Simulation summary

* rhombohedral CoFeO₃ (No. 161): PBE+U total magnetic moment 0.00 μB/formula unit
* monoclinic LiFeO₂ (lithium iron dioxide) (No. 15): r2SCAN+U total magnetic moment per formula unit 0.00 μB
* cubic LiLuPt₂ (No. 225): DFT (PBE) magnetic moment 0.00 μB/formula unit
* Ni3VO5 (C2/m): r2SCAN+U net moment m per formula unit 0.50 μ_B
* TiMoN2 (P3m1): DFT (PBE) total magnetic moment per formula unit 0.21 μB
* rhombohedral LaGaTe₂ (No. 166): r2SCAN meta-GGA magnetic moment per formula unit 0.00 μB
* monoclinic Mg₃Ta₂N₄ (No. 10): r2SCAN meta-GGA magnetic moment 0.00 μB/formula unit
* hexagonal CuMo₃Te₃ (No. 176): r2SCAN+rVV10 magnetic moment 0.00 μB per formula unit